At the r²SCAN+rVV10 level, AgAl3As2Te2 (P-4m2) (at 300 K) shows a frequency at 50% cumulative lattice thermal conductivity for 100 nm grains of 75 cm-1 and a frequency at 90% cumulative lattice thermal conductivity for 100 nm grains of 317 cm-1.
At the r²SCAN level, CuAlCl4 (P-42c) (remark: signs depend on the cell's orientation) shows a second-order NLO tensor element d<sub>14</sub> of -1.07 pm/V.